Computed values

According to r2SCAN, Ba5Sn2Bi (I4/mcm) has a principal EFG component V_zz at the Sn site of 21.9 ×10²¹ V/m², an asymmetry parameter of the electric field gradient at Sn of 0.18, a principal EFG component V_zz at the Bi site of 11.2 ×10²¹ V/m², an asymmetry parameter of the electric field gradient at Bi of 0.00, an absolute value of eQV_zz/h at the bismuth nucleus of 114 MHz and a highest-frequency Bi NQR line of 19.0 MHz.
According to r2SCAN, langbeinite-type Tl2Mg2Mo3O12 has a principal EFG component V_zz at the Mo site of 3.91 ×10²¹ V/m², an asymmetry parameter of the electric field gradient at Mo of 0.46, an absolute value of eQV_zz/h at the molybdenum nucleus of 2.08 MHz and a highest-frequency Mo NQR line of 0.602 MHz.
At the r2SCAN level, Ba2 Cs1 O6 Re1 (R-3, No. 148) shows a principal EFG component V_zz at the O site of -1.29 ×10²¹ V/m², an asymmetry parameter of the electric field gradient at O of 0.91, an absolute value of eQV_zz/h at the oxygen nucleus of 0.796 MHz and a highest-frequency O NQR line of 0.214 MHz.
According to r²SCAN+U+rVV10, Ag1 Br6 Mn1 Sc1 (P-31c, No. 163) has a principal EFG component V_zz at the Ag site of -0.79 ×10²¹ V/m², an asymmetry parameter of the electric field gradient at Ag of 0.00, a principal EFG component V_zz at the Mn site of 0.146 ×10²¹ V/m², an asymmetry parameter of the electric field gradient at Mn of 0.00, an absolute value of eQV_zz/h at the manganese nucleus of 1.17 MHz and a highest-frequency Mn NQR line of 0.350 MHz.
At the r²SCAN+rVV10 level, Sr4TeS3 (R-3m) shows a principal EFG component V_zz at the Te site of 8.77 ×10²¹ V/m² and an asymmetry parameter of the electric field gradient at Te of 0.00.
At the r2SCAN level, Mo3 Nb1 W6 (P2_1/m, No. 11) shows a principal EFG component V_zz at the Nb site of 1.08 ×10²¹ V/m², an asymmetry parameter of the electric field gradient at Nb of 0.25, an absolute value of eQV_zz/h at the niobium nucleus of 8.37 MHz and a highest-frequency Nb NQR line of 1.39 MHz.
According to r²SCAN+U, calcium manganate (R-3, No. 148) has a principal EFG component V_zz at the Ca site of 0.27 ×10²¹ V/m², an asymmetry parameter of the electric field gradient at Ca of 0.00, an absolute value of eQV_zz/h at the calcium nucleus of 0.267 MHz, a highest-frequency Ca NQR line of 0.057 MHz, a principal EFG component V_zz at the Mn site of 1.49 ×10²¹ V/m² and an asymmetry parameter of the electric field gradient at Mn of 0.00.
According to r²SCAN+rVV10, Li2AgReCl8 (P2/m) has a principal EFG component V_zz at the Re site of -4.53 ×10²¹ V/m², an asymmetry parameter of the electric field gradient at Re of 0.22, an absolute value of eQV_zz/h at the rhenium nucleus of 213 MHz and a highest-frequency Re NQR line of 63.2 MHz.
At the r²SCAN+rVV10 level, Rb3 Sc1 Te6 Y2 (C2/m, No. 12) shows a principal EFG component V_zz at the Y site of 0.41 ×10²¹ V/m², an asymmetry parameter of the electric field gradient at Y of 0.20, a principal EFG component V_zz at the Sc site of -0.20 ×10²¹ V/m², an asymmetry parameter of the electric field gradient at Sc of 0.55, an absolute value of eQV_zz/h at the scandium nucleus of 1.07 MHz and a highest-frequency Sc NQR line of 0.222 MHz.
According to r2SCAN, RuB (Immm) has a principal EFG component V_zz at the Ru site of 6.59 ×10²¹ V/m², an asymmetry parameter of the electric field gradient at Ru of 0.37, an absolute value of eQV_zz/h at the ruthenium nucleus of 73.3 MHz, a highest-frequency Ru NQR line of 21.4 MHz, a principal EFG component V_zz at the B site of 0.45 ×10²¹ V/m² and an asymmetry parameter of the electric field gradient at B of 0.18.
According to r2SCAN, Al1 Au1 Ti1 (P6_3/mmc, No. 194) has a principal EFG component V_zz at the Ti site of -5.52 ×10²¹ V/m², an asymmetry parameter of the electric field gradient at Ti of 0.13, an absolute value of eQV_zz/h at the titanium nucleus of 33.0 MHz, a highest-frequency Ti NQR line of 7.06 MHz, a principal EFG component V_zz at the Al site of 3.38 ×10²¹ V/m² and an asymmetry parameter of the electric field gradient at Al of 0.02.
At the r2SCAN level, Sr2Pt2Sn (C2/c) shows a principal EFG component V_zz at the Sr site of 6.53 ×10²¹ V/m², an asymmetry parameter of the electric field gradient at Sr of 1, an absolute value of eQV_zz/h at the strontium nucleus of 48.1 MHz, a highest-frequency Sr NQR line of 7.34 MHz, a principal EFG component V_zz at the Sn site of 2.51 ×10²¹ V/m² and an asymmetry parameter of the electric field gradient at Sn of 0.58.
At the r²SCAN+U level, O6 Pu1 Tl1 V1 (C2, No. 5) shows a principal EFG component V_zz at the Tl site of -8.02 ×10²¹ V/m², an asymmetry parameter of the electric field gradient at Tl of 0.39, a principal EFG component V_zz at the V site of 5.08 ×10²¹ V/m², an asymmetry parameter of the electric field gradient at V of 0.44, an absolute value of eQV_zz/h at the vanadium nucleus of 6.39 MHz and a highest-frequency V NQR line of 1.34 MHz.
At the r²SCAN+rVV10 level, In2HfS3 (P21/m) shows a principal EFG component V_zz at the Hf site of 1.49 ×10²¹ V/m², an absolute value of eQV_zz/h at the hafnium nucleus of 121 MHz and a highest-frequency Hf NQR line of 25.2 MHz.
According to r2SCAN, N4 Np2 Sr1 (Cmcm, No. 63) has a principal EFG component V_zz at the Sr site of 0.74 ×10²¹ V/m², an asymmetry parameter of the electric field gradient at Sr of 0.71, an absolute value of eQV_zz/h at the strontium nucleus of 5.43 MHz and a highest-frequency Sr NQR line of 0.867 MHz.
According to r²SCAN+U, Ba1 Cd1 Cu2 F8 (I422, No. 97) has a principal EFG component V_zz at the Ba site of 12.4 ×10²¹ V/m², an asymmetry parameter of the electric field gradient at Ba of 0.00, an absolute value of eQV_zz/h at the barium nucleus of 71.0 MHz, a highest-frequency Ba NQR line of 35.5 MHz, a principal EFG component V_zz at the Cu site of -15.3 ×10²¹ V/m² and an asymmetry parameter of the electric field gradient at Cu of 0.05.
According to r2SCAN, Cu1 Sc4 Zn1 (P4/mmm, No. 123) has a principal EFG component V_zz at the Cu site of -0.57 ×10²¹ V/m², an asymmetry parameter of the electric field gradient at Cu of 0.00, an absolute value of eQV_zz/h at the copper nucleus of 3.04 MHz, a highest-frequency Cu NQR line of 1.52 MHz, a principal EFG component V_zz at the Zn site of -1.40 ×10²¹ V/m² and an asymmetry parameter of the electric field gradient at Zn of 0.00.
At the r2SCAN level, SrY3Pt8 (P3m1) shows a principal EFG component V_zz at the Sr site of 0.06 ×10²¹ V/m², an asymmetry parameter of the electric field gradient at Sr of 0.00, an absolute value of eQV_zz/h at the strontium nucleus of 0.458 MHz and a highest-frequency Sr NQR line of 0.076 MHz.
At the r²SCAN+rVV10 level, B1 Ba1 Bi1 Se4 (P2_1/m, No. 11) shows a principal EFG component V_zz at the Ba site of 5.55 ×10²¹ V/m², an asymmetry parameter of the electric field gradient at Ba of 0.25, an absolute value of eQV_zz/h at the barium nucleus of 31.7 MHz, a highest-frequency Ba NQR line of 16.0 MHz, a principal EFG component V_zz at the Bi site of 23.0 ×10²¹ V/m² and an asymmetry parameter of the electric field gradient at Bi of 0.33.
At the r2SCAN level, Au5 Cr1 Pd6 (Immm, No. 71) shows a principal EFG component V_zz at the Cr site of -0.30 ×10²¹ V/m², an asymmetry parameter of the electric field gradient at Cr of 0.67 and a highest-frequency Cr NQR line of 0.574 MHz.
According to r²SCAN+U, Ni1 O4 Rh1 Zn1 (Imma, No. 74) has a principal EFG component V_zz at the Zn site of 0.40 ×10²¹ V/m², an asymmetry parameter of the electric field gradient at Zn of 0.49, an absolute value of eQV_zz/h at the zinc nucleus of 1.18 MHz, a highest-frequency Zn NQR line of 0.339 MHz, a principal EFG component V_zz at the Ni site of 1.49 ×10²¹ V/m² and an asymmetry parameter of the electric field gradient at Ni of 0.46.
At the r2SCAN level, Co2 Si2 Sr1 (Fddd, No. 70) shows a principal EFG component V_zz at the Sr site of 5.44 ×10²¹ V/m², an asymmetry parameter of the electric field gradient at Sr of 0.51, an absolute value of eQV_zz/h at the strontium nucleus of 40.1 MHz, a highest-frequency Sr NQR line of 6.54 MHz, a principal EFG component V_zz at the Co site of 2.92 ×10²¹ V/m² and an asymmetry parameter of the electric field gradient at Co of 0.49.
At the r2SCAN level, Fe2 Ga5 Zr4 (P2/m, No. 10) shows a principal EFG component V_zz at the Fe site of 5.16 ×10²¹ V/m² and an asymmetry parameter of the electric field gradient at Fe of 0.37.
According to r2SCAN, Li3 Mn1 Se6 V2 (C2/m, No. 12) has a principal EFG component V_zz at the Mn site of -0.66 ×10²¹ V/m², an asymmetry parameter of the electric field gradient at Mn of 0.75, an absolute value of eQV_zz/h at the manganese nucleus of 5.23 MHz, a highest-frequency Mn NQR line of 1.44 MHz, a principal EFG component V_zz at the V site of 3.23 ×10²¹ V/m² and an asymmetry parameter of the electric field gradient at V of 0.31.